PdPtMn2 in #216 / GGA-PBEsol (remark: not the ground state) / net magnetic moment: 7.61 μB/formula unit
V3Se3I in #156 / r2SCAN+D4 (remark: the magnetic order is undecided) / net magnetic moment: 0.00 μB/formula unit